Calculations on monoclinic Mg6Co4ZnCdSi4 in Cm with DFT-r2SCAN yield a ⟨d_NN⟩ (Co site, 3-fold coordination) of 2.303 angstrom.